{"compound": "Cu2SnS3", "space_group": "Imm2", "method": "HSE12", "volume of the conventional unit cell (12 atoms) [Å³]": 244.0}
{"compound": "RuAl2Si", "space_group": "Cmcm", "method": "r²SCAN", "volume of the conventional unit cell (Z = 4) [Å³]": 234.7}